CuSe3Br (space group Pmna, no. 53) by r2SCAN+D3 -> energy of formation -0.2 eV/atom
Y2Ni2Sn (space group Immm, no. 71) by HSE -> energy of formation -0.7 eV/atom
CsRbLiSb (space group P21/m, no. 11) by SevenNet-0+D3(BJ) (machine-learned potential) (remark: doubtful: it relaxed to a cell whose proportions differ from the given one's by over 8%) -> energy of formation -0.4 eV/atom
γ'-MoC (space group P63/mmc, no. 194) by DFT-LDA -> energy of formation 0.0 eV/atom; vs experimental value: MoC (phase not stated): formation enthalpy = -28.5 kJ/mol (298.15 K)
Nb4Rh (space group I4/m) by SevenNet-l3i5 (machine-learned potential) -> energy of formation -0.2 eV/atom
Sc3Ni4Sn2 (space group P-3m1) by r²SCAN -> energy of formation -0.5 eV/atom
Cs3In2Sb3 (space group Cmcm, no. 63) by r2SCAN+rVV10 -> energy of formation -0.5 eV/atom
SnSiO4 (space group C2221, no. 20) by r²SCAN -> energy of formation -2.2 eV/atom
Ti4InAlN2 (space group Pmma, no. 51) by r²SCAN -> energy of formation -1.2 eV/atom
ScAgSe2 (space group P-3m1, no. 164) by GGA-PBEsol -> energy of formation -1.1 eV/atom
Mo3C2 (space group C2/m, no. 12) by r²SCAN -> energy of formation 0.0 eV/atom; vs experimental value: Mo3C2 (phase not stated): formation enthalpy = -64 kJ/mol
Te2SO7 (space group Pmn21, no. 31) by r2SCAN+rVV10 -> energy of formation -1.3 eV/atom